With DFT-PBEsol, we obtain for MoW2Si6 (No. 69) a conventional cell volume of 479.9 Å³ and a number of formula units Z of 4. Calculations on Tl2BaSnS4 (P21212) with r2SCAN+rVV10 yield a cell volume (Z = 2) of 450.9 Å³ and a volume per atom of 28.18 Å³. Calculations on VZrC2 (No. 123) with DFT-PBEsol yield a conventional cell volume (Z = 1) of 43.28 Å³. With TM, we obtain for ZrHfLa2O7 (No. 8) a unit cell volume of 394.4 Å³ and a number of formula units Z of 2.